First-principles data

SrCaZnAs$_{2}$ (space group #36) | BEEF-vdW | cell volume V 520.1 Å³ | number of atoms in the cell 20 | volume per atom 26.00 Å³
CsBrCl2 (space group R-3m) | PET-MAD-S 1.6 (machine-learned potential) | cell volume V (hexagonal axes, 12 atoms) 402.6 Å³
RaSrTe$_{4}$ (space group #97) | r2SCAN+rVV10 | cell volume V (Z = 2) 458.3 Å³
Fr$_{3}$Cu$_{3}$Sb$_{2}$ (space group #166) | r2SCAN+rVV10 | cell volume V (hexagonal axes) 847.7 Å³ | number of formula units Z 3 | volume per atom 35.32 Å³
RhSn$_{2}$ (space group #140) | DFT (PBEsol) | cell volume V (Z = 4) 232.3 Å³ | volume per atom 19.36 Å³
NbFe$_{4}$P$_{2}$ (space group #136) | r2SCAN meta-GGA | cell volume V (Z = 2) 169.7 Å³
RbTiICl4 (space group C2/m) | r2SCAN+rVV10 | cell volume V 977.2 Å³ | number of atoms in the cell 28
monoclinic HfMo$_{2}$O$_{8}$ (space group #15) | r2SCAN meta-GGA | cell volume V 568.0 Å³ | number of formula units Z 4
LaMg$_{11}$Rh (space group #12) | r2SCAN meta-GGA | cell volume V (26 atoms) 586.3 Å³ | volume per atom 22.55 Å³
TiW (space group Pm-3m) | EAM (force field) | cell volume V 33.14 Å³ | number of formula units Z 1 | volume per atom 16.57 Å³
Al6P5As (space group P3m1) | DFT-LDA | cell volume V 244.5 Å³ | number of formula units Z 1 | volume per atom 20.37 Å³
Co$_{8}$B$_{3}$C (space group #89) | r2SCAN meta-GGA (remark: doubtful) | cell volume V 102.6 Å³ | number of formula units Z 1
Tm$_{2}$AlSi$_{2}$ (space group #71) | r2SCAN meta-GGA | cell volume V 194.0 Å³ | number of atoms in the cell 10 | volume per atom 19.40 Å³
Ta$_{3}$WMo$_{2}$ (space group #38) | r2SCAN meta-GGA | cell volume V 200.8 Å³ | number of formula units Z 2
Ba2FePbS6 (space group P4/mmm, no. 123) | r2SCAN meta-GGA | cell volume V 250.9 Å³ | number of formula units Z 1 | volume per atom 25.09 Å³
Rb (space group #225) | r2SCAN meta-GGA | cell volume V (4 atoms) 381.6 Å³ | volume per atom 95.40 Å³
In2NpBr4F2 (space group C2/m) | r2SCAN+rVV10 | cell volume V (18 atoms) 508.3 Å³
Sn2GeSiO8 (space group Imm2) | r2SCAN meta-GGA | cell volume V 247.7 Å³ | number of formula units Z 2
AgVF$_{6}$ (space group #148) | HSE12 | cell volume V (hexagonal axes, Z = 3) 400.3 Å³
KZn2AlS4 (space group I-42m) | DFT (PBEsol) | cell volume V (16 atoms) 349.2 Å³
Ag$_{7}$Cu$_{2}$Sn$_{3}$ (space group #156) | DFT (PBEsol) | cell volume V (Z = 1) 215.8 Å³
In$_{6}$PAs$_{5}$ (space group #8) | DFT (PBEsol) | cell volume V (Z = 2) 665.1 Å³
Ta$_{3}$Co$_{4}$Si$_{2}$ (space group #8) | r2SCAN meta-GGA | cell volume V (Z = 4) 453.2 Å³ | volume per atom 12.59 Å³
BaMgBiH (space group #129) | MACE-MPA-0 (machine-learned potential) | cell volume V (Z = 2) 213.9 Å³
β-Cu$_{2}$HgI$_{4}$ (space group #121) | GFN1-xTB (tight binding) | cell volume V (14 atoms) 468.7 Å³
La$_{4}$Ga$_{2}$Sn$_{3}$Ge$_{3}$ (space group #5) | DFT (PBEsol) | cell volume V 609.8 Å³ | number of atoms in the cell 24
PbCdSTe (space group #8) | RPBE | cell volume V (8 atoms) 232.0 Å³
CdY2Ag (space group P4/mmm) | optB86b-vdW | cell volume V 97.48 Å³ | number of atoms in the cell 4 | volume per atom 24.37 Å³
IrPd3As8 (space group R-3) | r2SCAN meta-GGA | cell volume V (hexagonal axes, Z = 3) 651.6 Å³ | volume per atom 18.10 Å³
HfMoSb$_{4}$ (space group #8) | r2SCAN+rVV10 | cell volume V 273.8 Å³ | number of formula units Z 2
SnCO$_{4}$ (space group #82) | revPBE | cell volume V (Z = 2) 161.3 Å³ | volume per atom 13.44 Å³
TaNbW$_{2}$S$_{8}$ (space group #25) | r2SCAN+rVV10 | cell volume V 226.2 Å³ | number of formula units Z 1 | volume per atom 18.85 Å³